Computed values

Compound & Symmetry & Method & Remark & Result \\
\hline
spinel Sn$_3$N$_4$ & - & r²SCAN + SOC & The undoped crystal's own electrons and holes change the coefficient by 10 μV/K or more up to 10¹⁹ per cm³ at 900 K, and the second set's often at heavier doping and lower temperature too. Those values, of which some even have their sign reversed, hang on the gap, and on giving electrons and holes the same relaxation time. r2SCAN usually makes a gap too narrow. HSE06 gives these bands a gap of 1.64 eV & intrinsic thermopower at 600 K with a scattering rate proportional to the density of states -620 uV/K; intrinsic thermopower at 900 K with a scattering rate proportional to the density of states -372 uV/K \\
tetragonal Cu$_3$NbO$_4$ & I$\bar{4}$2m, No. 121 & HSE06 + SOC & - & intrinsic thermopower at 900 K with a scattering rate proportional to the density of states -724 uV/K \\
YSbSe3 & P21/m & HSE06 + SOC & - & intrinsic thermopower at 600 K with a scattering rate proportional to the density of states -192 uV/K; intrinsic thermopower at 900 K with a scattering rate proportional to the density of states -235 uV/K \\
Cu2MoS4 & P-42m & HSE06 + SOC & - & intrinsic thermopower at 900 K with a scattering rate proportional to the density of states 187 uV/K \\
rhombohedral InGeTe$_3$ & R$\bar{3}$, No. 148 & HSE06 + SOC & - & intrinsic thermopower at 600 K with a scattering rate proportional to the density of states -267 uV/K; intrinsic thermopower at 900 K with a scattering rate proportional to the density of states -159 uV/K \\
hexagonal BaZnSi & P6$_3$/mmc, No. 194 & r²SCAN + SOC & The undoped crystal's own electrons and holes change the coefficient by 10 μV/K or more up to 10²¹ per cm³ at 300 K, up to 10²¹ at 600 K and up to 10²¹ at 900 K, and the second set's often at heavier doping and lower temperature too. Those values, of which some even have their sign reversed, hang on the overlap, and on giving electrons and holes the same relaxation time. r2SCAN can close a real gap. HSE06 gives these bands no gap & intrinsic thermopower at 300 K with a scattering rate proportional to the density of states 1 uV/K; intrinsic thermopower at 600 K with a scattering rate proportional to the density of states 3 uV/K; intrinsic thermopower at 900 K with a scattering rate proportional to the density of states 9 uV/K \\
AgInS2 & Pna21 & r²SCAN + SOC & The undoped crystal's own electrons and holes change the coefficient by 10 μV/K or more up to 10¹⁸ per cm³ at 900 K, and the second set's often at heavier doping and lower temperature too. Those values hang on the gap, and on giving electrons and holes the same relaxation time. r2SCAN usually makes a gap too narrow. HSE06 gives these bands a gap of 1.61 eV & intrinsic thermopower at 600 K with a scattering rate proportional to the density of states -783 uV/K; intrinsic thermopower at 900 K with a scattering rate proportional to the density of states -507 uV/K \\
Pb3SnTe4 & Pm-3m & HSE06 + SOC & - & intrinsic thermopower at 300 K with a scattering rate proportional to the density of states -32 uV/K; intrinsic thermopower at 600 K with a scattering rate proportional to the density of states -16 uV/K; intrinsic thermopower at 900 K with a scattering rate proportional to the density of states -19 uV/K \\
GaAl2Sb3 & Cc & r²SCAN + SOC & The undoped crystal's own electrons and holes change the coefficient by 10 μV/K or more up to 10¹⁸ per cm³ at 900 K, and the second set's often at heavier doping and lower temperature too. Those values hang on the gap, and on giving electrons and holes the same relaxation time. r2SCAN usually makes a gap too narrow. HSE06 gives these bands a gap of 1.35 eV & intrinsic thermopower at 600 K with a scattering rate proportional to the density of states 561 uV/K; intrinsic thermopower at 900 K with a scattering rate proportional to the density of states 374 uV/K \\
WMoSe4 & P-3m1 & r²SCAN + SOC & The undoped crystal's own electrons and holes change the coefficient by 10 μV/K or more up to 10¹⁸ per cm³ at 900 K, and the second set's often at heavier doping and lower temperature too. Those values hang on the gap, and on giving electrons and holes the same relaxation time. r2SCAN usually makes a gap too narrow. HSE06 gives these bands a gap of 1.31 eV & intrinsic thermopower at 600 K with a scattering rate proportional to the density of states 478 uV/K; intrinsic thermopower at 900 K with a scattering rate proportional to the density of states 363 uV/K \\
tetragonal RuBi$_4$I$_2$ & I4/m, No. 87 & r²SCAN + SOC & The undoped crystal's own electrons and holes change the coefficient by 10 μV/K or more up to 10¹⁹ per cm³ at 600 K and up to 10²⁰ at 900 K, and the second set's often at heavier doping and lower temperature too. Those values, of which some even have their sign reversed, hang on the gap, and on giving electrons and holes the same relaxation time. r2SCAN usually makes a gap too narrow. HSE06 gives these bands a gap of 0.83 eV & intrinsic thermopower at 600 K with a scattering rate proportional to the density of states -513 uV/K; intrinsic thermopower at 900 K with a scattering rate proportional to the density of states -365 uV/K \\
CdZnSn2Sb4 & I-4 & r²SCAN + SOC & The undoped crystal's own electrons and holes change the coefficient by 10 μV/K or more up to 10¹⁹ per cm³ at 300 K, up to 10¹⁹ at 600 K and up to 10²⁰ at 900 K, and the second set's often at heavier doping and lower temperature too. Those values, of which some even have their sign reversed, hang on the gap, and on giving electrons and holes the same relaxation time. r2SCAN usually makes a gap too narrow & intrinsic thermopower at 300 K with a scattering rate proportional to the density of states -46 uV/K; intrinsic thermopower at 600 K with a scattering rate proportional to the density of states -30 uV/K; intrinsic thermopower at 900 K with a scattering rate proportional to the density of states -30 uV/K \\